* FeGa (space group Pm-3m), on the lattice of AgGa: GAM density of states within about 0.2 eV of the Fermi level 1.511 states/eV per atom, mean Fermi velocity 2.856 10⁵ m/s, spin polarisation near the Fermi level -74.02 %, largest spin moment on one atom 3.076 μB
* ZnRh3La4 (space group Pmm2, no. 25): DFT (r2SCAN) unscreened plasma energy of free electrons 3.46 eV, least unscreened plasma energy over polarisations 3.16 eV, lowest plasmon 10.96 eV, sunlight absorbed by an opaque piece 42 %, daylight through a 10 nm film 22 %, width of hyperbolic range 0.00 eV
* Au5Ag2Mn (space group I4/mmm, no. 139): DFT (r2SCAN) states at Fermi level with spin-orbit coupling 0.33 per eV per atom
* OsLaRa2O6 (space group Fm-3m, no. 225): r²SCAN+rVV10 largest spin moment on one atom 2.139 μB, median energy of the optical transitions 7.526 eV